DFT results

1. KSbP$_2$O$_8$ (#148), electron transport: HSE06 + SOC peak thermoelectric power factor per relaxation time at 300 K 3.7 ×10¹⁰ W/(m K² s), peak thermoelectric power factor per relaxation time at 600 K 8.4 ×10¹⁰ W/(m K² s), peak thermoelectric power factor per relaxation time at 900 K 11 ×10¹⁰ W/(m K² s)